Calculated properties

We ran r2SCAN+rVV10 on PrCl2F (P63/mmc, hexagonal) and found that its volume of the conventional unit cell is 186.5 Å³ and its number of atoms in the cell is 8.

We ran PET-OMat-S (machine-learned potential) on Ag2InAlSeS3 (P1) and found that its unit cell volume is 193.9 Å³ and its number of formula units Z is 1.

When K3PaGe2O8 (P-3m1) is calculated with DFT (r2SCAN), the cell volume is 227.6 Å³, the number of formula units Z is 1 and the volume per atom is 16.26 Å³.

When NaZnZr2F11 (C2/m, monoclinic) is calculated with DFT (r2SCAN), the unit cell volume is 425.7 Å³ and the number of formula units Z is 2.

When TaNi2Si2 (I4/mmm) is calculated with BLYP, the unit cell volume (10 atoms) is 135.5 Å³.

We ran MACE-MPA-0 (machine-learned potential) on Cd7Sn (Fm-3m) and found that its cell volume V (32 atoms) is 756.9 Å³.

When Pt5Ni3 (Cmm2, orthorhombic) is calculated with EAM (force field), the cell volume V (Z = 2) is 212.8 Å³.

We ran DFT (PBEsol) on Hg2SeTe (I212121, orthorhombic) and found that its unit cell volume (32 atoms) is 1013 Å³.

We ran DFT (r2SCAN) on MnN (manganese mononitride) (P4/mmm, tetragonal) and found that its cell volume V is 262.6 Å³, its number of formula units Z is 13 and its volume per atom is 10.10 Å³.

We ran DFT-LDA on MgZrCd (P4/nmm, tetragonal) and found that its unit cell volume (6 atoms) is 122.5 Å³ and its volume per atom is 20.42 Å³.

When NaGeBiTe3 (P3m1, trigonal) is calculated with PET-OMat-S (machine-learned potential), the volume of the conventional unit cell (Z = 1) is 190.4 Å³ and the volume per atom is 31.74 Å³.

We ran DFT (PBEsol) on GaNbO4 (P2/c) and found that its unit cell volume (Z = 2) is 127.2 Å³.

When BaTeO3 (Pna21) is calculated with DFT (r2SCAN), the unit cell volume is 371.4 Å³ and the number of atoms in the cell is 20.

When InGa3P3Sb (P3m1, trigonal) is calculated with HSEsol+SOC, the conventional cell volume is 184.9 Å³, the number of formula units Z is 1 and the volume per atom is 23.11 Å³.

We ran r2SCAN+rVV10 on CsNbN2 (I-42d, tetragonal) and found that its conventional cell volume (16 atoms) is 333.3 Å³.

When Ga4PN3 (R3m, rhombohedral) is calculated with PET-MAD-S 1.6 (machine-learned potential), the unit cell volume (hexagonal axes, Z = 3) is 318.2 Å³.